First-principles data

- tetragonal BaAlInPo4 in No. 93: DFT-PBEsol heat of formation -0.58 eV per atom
- Mg2ZnGa8 in P4/mmm: DFT-r2SCAN heat of formation 0.00 eV per atom
- YAgS2 in C2: DFT-PBEsol heat of formation -1.37 eV per atom
- triclinic Ta3NbV2N3 in No. 1: MS2 (remark: doubtful: it includes the strain energy of another functional's geometry) heat of formation -0.94 eV per atom
- orthorhombic CrZn3 in No. 63: DFT-r2SCAN heat of formation -0.02 eV per atom
- monoclinic Hg3(HF)2(OH)3F3 in No. 4: r2SCAN+rVV10 heat of formation -1.29 eV per atom
- monoclinic KTaSb2O6 in No. 7: DFT-r2SCAN heat of formation -2.04 eV per atom
- Rh3As2 in P-4m2: DFT-r2SCAN heat of formation -0.48 eV per atom
- Y4ZrCu in P4/mmm: DFT-r2SCAN heat of formation -0.02 eV per atom
- Cu2Bi in P63/mmc: DFT-HSE06 (remark: doubtful: it includes the strain energy of another functional's geometry) heat of formation 0.25 eV per atom
- Zr2TeSe in Pmc21: DFT-HSE06 heat of formation -1.20 eV per atom
- hexagonal Co3Rh in No. 194: DFT-r2SCAN heat of formation 0.00 eV per atom
- rhombohedral ordered Sn0.75Ge1.25O3 in No. 148: DFT-r2SCAN heat of formation -1.64 eV per atom
- Pb3Mg2S5 in I4/mmm: DFT-PBEsol heat of formation -0.84 eV per atom
- Hf11Nb5N16 in P-6m2: DFT-r2SCAN heat of formation -1.69 eV per atom
- tetragonal CuIn5 in No. 123: DFT-r2SCAN heat of formation 0.04 eV per atom
- orthorhombic YSn in No. 63: DFT-r2SCAN heat of formation -0.87 eV per atom
- tetragonal TlSn2Br5 in No. 140: r2SCAN+rVV10 heat of formation -0.88 eV per atom
- alpha-PbAlO(BO3): DFT-r2SCAN heat of formation -2.53 eV per atom
- tetragonal Y2IrPdC in No. 123: MS0 heat of formation -0.66 eV per atom
- orthorhombic Cs2KNaSe2 in No. 72: r2SCAN+rVV10 heat of formation -1.32 eV per atom
- monoclinic Ba2IrOs3O12 in No. 5: DFT-r2SCAN heat of formation -1.59 eV per atom
- HfZrC (73.3% Hf) in No. 225, random substitutional alloy: DFT-r2SCAN heat of formation -1.06 eV per atom
- trigonal PtAg3Au3In5 in No. 156: DFT-r2SCAN heat of formation -0.06 eV per atom
- ScInTe3 in R3m: HSE06+D3 heat of formation -0.89 eV per atom
- orthorhombic Ca3Ag9In2 in No. 71: DFT-r2SCAN heat of formation -0.23 eV per atom
- FeCo2Pd in P3m1: RPA@PBEsol (remark: doubtful: it includes the strain energy of another functional's geometry) heat of formation 0.04 eV per atom
- VSi in P213: PET-MAD-S 1.6 (machine-learned potential) heat of formation -0.48 eV per atom
- monoclinic HgAu2GeTe2Se2 in No. 5: HSE06+D3 heat of formation -0.07 eV per atom
- rhombohedral CdHfO3 in No. 148: r2SCAN+D3(BJ) heat of formation -2.78 eV per atom
- CaCu5-type SrPt5: PET-OMat-S (machine-learned potential) heat of formation -0.55 eV per atom
- rhombohedral Ba2Pd6BiAs in No. 166: DFT-r2SCAN heat of formation -0.61 eV per atom